r²SCAN gives MgMn4S5 (magnesium manganese sulfide) (space group R-3m, rhombohedral) a net moment per formula unit of 0.00 μB.

r²SCAN predicts that Co1 Cu2 O4 Si1 (space group Pmn21, orthorhombic) (remark: other calculations of this phase find no net moment) has a net magnetic moment of 3.00 μB per formula unit.

r²SCAN+rVV10 gives strontium metavanadate (space group I4/mmm, tetragonal) a magnetic moment of 0.00 μB/formula unit.

r²SCAN predicts that Hf3Si5 (space group P-6m2) has a net magnetic moment of 0.00 μB per formula unit.